* orthorhombic CrCs2I2Cl2 (space group #64): DFT (PBE) volume of the unit cell 1135 Å³, number of atoms in the cell 28
* rock-salt SnSe (space group Fm-3m): DFT (PBE) cell volume (Z = 4) 221.2 Å³